r2SCAN+rVV10 gives low-temperature GeS<sub>2</sub> (space group Fdd2, no. 43) (T = 600 K) a size of cubic forces relative to harmonic forces in per cent for classical thermal motion of 23, a percentage contribution of four-phonon processes to the scattering of heat-carrying phonons of 48 and a tunnelling contribution as a percentage of thermal conductivity of 47.